Calculated properties

intermetallic GdNd2Co3Al (Cmcm); PBE+U; unit-cell volume (28 atoms) 567.6 Å³
barium magnesium copper phosphide (Ba2MgCu3P4) (P-4m2); PBEsol; cell volume V (Z = 1) 184.9 Å³
hafnium zirconium oxide (Hf3ZrO8) (Amm2); MACE-MPA-0 (machine-learned potential); cell volume V 273.7 Å³; number of formula units Z 2
gold cadmium tin selenide (Au2CdSnSe4) (I-42m); PBEsol; volume of the conventional unit cell 433.3 Å³; number of formula units Z 2; volume per atom 27.08 Å³
thallium chromium fluoride (TlCrF3) (I4/mcm); r²SCAN; unit cell volume 306.6 Å³; number of atoms in the cell 20; volume per atom 15.33 Å³
K2AgIn3Se6 (C2/c); r2SCAN+rVV10; conventional cell volume 2868 Å³; number of formula units Z 8
AlAs2In2N (P3m1); PET-MAD-S 1.6 (machine-learned potential); volume of the unit cell (Z = 1) 131.8 Å³
marcasite LiO2 (Pnnm); r2SCAN+rVV10; volume of the unit cell (Z = 2) 52.56 Å³; volume per atom 8.760 Å³
Ag2CdGeS4 (Pmn21); r2SCAN+rVV10; unit cell volume (Z = 2) 361.8 Å³
intermetallic Ti2FeCo3 (R-3m); r²SCAN; conventional cell volume (hexagonal axes, Z = 3) 228.6 Å³; volume per atom 12.70 Å³
intermetallic TiRhCu2 (I4/mmm); r²SCAN; conventional cell volume 103.7 Å³; number of formula units Z 2; volume per atom 12.97 Å³
Al3CoCu2LiScTa (Pm); PBEsol; cell volume (9 atoms) 133.6 Å³